Simulation summary

AgCu3Se3 in R-3 / r2SCAN / CIE 1976 lightness 49 / a* 11 / b* coordinate in CIELAB colour space -6 / chroma C* 13
FeNbTi₃ in C2/m / r2SCAN / total magnetic moment per atom 0.04 μB per atom
ScSe₂S in Cmcm / r2SCAN+rVV10 / total magnetic moment per atom 0.00 μB per atom
GaMnLa₃Se₇ in P6₃ / r2SCAN+rVV10 and HSE06 / piezoelectric stress coefficient e_33 maximized over crystal orientation 1.60 C/m2 / longitudinal d_max 64.2 pC/N / maximum shear piezoelectric coefficient d 70.3 pC/N / absolute value of the hydrostatic piezoelectric charge coefficient 11.9 pC/N / effective g_33 along the optimum direction 203 mV m/N / highest electromechanical coupling constant K² (thickness mode) 17.5 %
AgPd₆Fe in P4/mmm / r2SCAN / total magnetic moment per atom 0.65 μB per atom
HoTlSe₂ in R-3m, p-type carriers / r2SCAN+SOC / thermopower at 300 K for a doping level of 1e+18 cm⁻³ 336 μV/K / thermopower at 300 K for a doping level of 1e+19 cm⁻³ 155 μV/K / thermopower at 300 K for a doping level of 1e+20 cm⁻³ 46 μV/K
NaH3As2O7 in C2/m / r2SCAN / energy above the convex hull 0.0 meV/atom / cohesive energy (E_coh) 3.94 eV per atom / ρ_calc 3.31 g/cm3
Ca₂V₂O₉ in C2/c / HSE06 / electronic dielectric constant 2.95 / index of refraction (n) 1.72 / birefringence 0.132 / below-gap reflectance 0.070 / electronic polarizability 18.4 Å³ per formula unit
amorphous Sn₀.₅₆Ga₀.₂₃In₀.₂₁O₁.₇₈ / r2SCAN+rVV10 (remark: a learned potential made the glass) / mean Born effective charge of gallium 3.02 e / mean Born effective charge of indium 3.38 e / mean Born effective charge of oxygen -2.06 e / mean Born effective charge of tin 4.04 e
LaCoNiSi2 in I-4m2 / r2SCAN / Re ε_r at 633 nm wavelength 1.4 / Im(ε) at 633 nm 13
ReK₂OCl₅ in Pnma / r2SCAN+rVV10 / avg. Bader charge (K) 0.87 e / avg. Bader charge (Re) 2.08 e / avg. Bader charge (O) -0.73 e / avg. Bader charge (Cl) -0.62 e
Ru₂PuSi₂ in Fmmm, biaxial ε_∥ = +2.4%, (001) plane / MVS (remark: not the ground state) / N(E) within ~0.4 eV of E_F 0.507 states/eV per atom / largest local magnetic moment (spin contribution) 4.889 μB
film of BN(111)A [F-43m] on Ca₃VN₃(010) [Cmcm], fit 4 / r2SCAN+rVV10 / work of separation W_sep 1.78 J/m² / shortest interfacial contact distance 1.55 Å / interface dipole 0.601 eV
RbBeF3 in P212121 / r2SCAN / centroid of the Rb-projected phonon DOS 79 1/cm / centroid of the Be-projected phonon DOS 716 1/cm / centroid of the F-projected phonon DOS 291 1/cm
Ga₇Cu₂La₃ in R-3m / r2SCAN / modulus of rigidity (G) 49.4 GPa / Young's modulus E 123 GPa / lateral contraction ratio ν 0.25 / ρ_calc 7.34 g/cm3 / K 81.5 GPa / Ranganathan–Ostoja-Starzewski anisotropy index 0.29
NiBaSi₃ in I4mm / r2SCAN / number of 5p electrons per barium atom in filled states 5.9 / E_F-referenced center of mass of the occupied Ba 5p partial DOS -12.96 eV / number of 3d electrons per nickel atom in filled states 8.9 / E_F-referenced center of mass of the occupied Ni 3d partial DOS -2.09 eV / number of 3p electrons per silicon atom in filled states 3.0 / E_F-referenced center of mass of the occupied Si 3p partial DOS -3.45 eV
CaMnO2 in I-42d / r2SCAN / mean atomic volume 14.9 A^3/atom
TiZr₃Pb₄O₁₂ in Cm / r2SCAN / energy above the convex hull 34 meV/atom / cohesive energy (E_coh) 6.02 eV per atom / ρ_calc 7.82 g/cm3 / formation energy with SOC -2.598 eV per atom
Ni₂S in C2/c / r2SCAN / interband ε_2 at 0.5 eV 39 / interband ε_2 at 0.75 eV 33 / interband ε_2 at 1 eV 30 / interband ε_2 at 1.25 eV 25 / interband ε_2 at 1.5 eV 20 / interband ε_2 at 2 eV 21
CaB₃O₆H in Pna2₁ / r2SCAN / average Bader volume of Ca 12.1 Å3 / average Bader volume of H 1.8 Å3 / average Bader volume of B 1.3 Å3 / average Bader volume of O 14.1 Å3
NbW₂ in Cmmm / AM05 / calculated band gap 0.00 eV
Bi₂Ir in P2₁/c, p-type carriers / HSE06+SOC / maximum S²σ/τ at 300 K 19 ×10¹⁰ W/(m K² s) / maximum S²σ/τ at 600 K 50 ×10¹⁰ W/(m K² s) / maximum S²σ/τ at 900 K 71 ×10¹⁰ W/(m K² s)
C₈H₁₁NO₇ in P-1, (1-10) surface plane, HO-terminated, with O beneath, from the bulk band edges / r2SCAN+rVV10 / surface EA 3.96 eV
PbAg₃Na₄F₁₂ in Im-3 / HSE06 / largest absolute integrated magnetization in any Ag atomic sphere 0.60 μB